Calculated properties

Calculations on AgAlTe2 in R-3m with r²SCAN+D3(BJ)-ATM yield a hole effective mass (harmonic mean over directions) of 0.390 mₑ.